First-principles data

MS1 predicts that PNCl2 (Cmc21, no. 36) (remark: doubtful) has a harmonic average of the effective mass of holes over crystal directions of 5.282 m_0. r2SCAN predicts that Ga2ZnCu2S5 (Cm, no. 8) ((010)-plane biaxial strain: -1.2%) has a harmonic average of the effective mass of holes over crystal directions of 0.727 m_0, a strain energy of 2.833 meV/atom and an average in-plane stress (tensile positive) of -1.761 GPa. MGGAC predicts that ZnHgBe2Te4 (P3m1, no. 156) has a harmonic average of the effective mass of holes over crystal directions of 0.393 m_0. r2SCAN predicts that BaAgInP2 (C2/m) has a harmonic average of the effective mass of holes over crystal directions of 0.563 m_0. r2SCAN gives Na4LiI5 (R-3m) (-2% biaxial strain in the (11-20) plane) a harmonic average of the effective mass of holes over crystal directions of 0.861 m_0, a strain energy of 2.832 meV/atom and an average in-plane stress (tensile positive) of -0.740 GPa. optB88-vdW gives SnPbSSe (Cm, no. 8) a harmonic average of the effective mass of holes over crystal directions of 0.331 m_0. TASK gives TaYN2O (P4mm, no. 99) (under 5 GPa pressure) a harmonic average of the effective mass of holes over crystal directions of 0.466 m_0. r2SCAN+rVV10 predicts that HgHfO3 (R-3c) has a harmonic average of the effective mass of holes over crystal directions of 3.462 m_0.